compound; symmetry; theory; remark; result
SrSb2; Pnma; r²SCAN+rVV10; -; unit cell volume (12 atoms) 383.6 Å³
Li₂HgPuCl₈; P2/m; r²SCAN+U; -; unit cell volume (Z = 1) 302.4 Å³
MgTa₂O₆; Amm2; PBE+U; -; "unit cell volume 316.8 Å³; number of atoms in the cell 18"
hexagonal NbSi₂; -; PBEsol; -; "unit cell volume 129.5 Å³; number of formula units Z 3; volume per atom 14.38 Å³"
K₂NdErSe₄; P2/m; r²SCAN+rVV10; -; "unit cell volume 233.5 Å³; number of formula units Z 1"
VCoSi; F4̄3m; PET-OMat-S (machine-learned potential); -; "unit cell volume 159.3 Å³; number of formula units Z 4"
FeAg₂CuO₄; P2/m; PET-OMat-S (machine-learned potential); doubtful: it relaxed to a cell whose proportions differ from the given one's by over 8%; unit cell volume (Z = 1) 99.86 Å³
Tutton salt Rb₂Cu(SO₄)₂·6H₂O; -; r²SCAN+U; -; "unit cell volume 680.1 Å³; number of atoms in the cell 62; volume per atom 10.97 Å³"
La₆AuZn₅; Immm; r2SCAN; -; "unit cell volume (24 atoms) 637.7 Å³; volume per atom 26.57 Å³"
Se; Pmma; PBE; -; "unit cell volume 100.8 Å³; number of atoms in the cell 4"
ZrPd₉Bi₂; P4/mmm; r2SCAN; -; unit cell volume (12 atoms) 202.1 Å³
Tl₃PmY₂S₆; C2/m; r²SCAN+rVV10; -; "unit cell volume 630.0 Å³; number of formula units Z 2; volume per atom 26.25 Å³"
Pb₃Ge₁₃; P3m1; PET-OMat-S (machine-learned potential); -; "unit cell volume 439.0 Å³; number of atoms in the cell 16"
Au₇Ge; Fm3̄m; HSE06; -; "unit cell volume (32 atoms) 565.7 Å³; volume per atom 17.68 Å³"
PtCd; R-3m; PBEsol; -; unit cell volume (hexagonal axes, Z = 3) 100.2 Å³
Ge; -; PBE; -; "unit cell volume 191.7 Å³; number of atoms in the cell 8"
BaAgPTe₄; I4̄; r2SCAN; -; "unit cell volume 555.7 Å³; number of atoms in the cell 14; volume per atom 39.69 Å³"
MnRuGe; P6̄2m; r2SCAN; -; unit cell volume (9 atoms) 129.4 Å³
Al₅Sb₂PAs₂; Cm; PBEsol; -; unit cell volume (40 atoms) 989.7 Å³
BaNi₃Li₂; P6/mmm; PBEsol; -; "unit cell volume (6 atoms) 90.70 Å³; volume per atom 15.12 Å³"
Cs3BO3; Cmcm; PBE; -; "unit cell volume 744.0 Å³; number of formula units Z 4; volume per atom 26.57 Å³"
SrCu₂O₃; Cmmm; r²SCAN+rVV10; -; unit cell volume (Z = 2) 155.9 Å³
Ti₂LiSb₃; P4̄m2; PET-OMAD-S (machine-learned potential); -; "unit cell volume 117.9 Å³; number of atoms in the cell 6"
InAlO₃; C2/m; PBEsol; -; "unit cell volume 236.8 Å³; number of formula units Z 4"